DFT results

NiZn with antimony occupying 2 out of 10 zinc sites was studied in r2SCAN (remark: it fails the test of stability), where its relative volume change upon formation from the pure elements equals -12.6 %, its energy of formation ΔEf equals -0.179 eV/atom and its decomposition energy (compound minus competing phases) equals 0.075 eV/atom.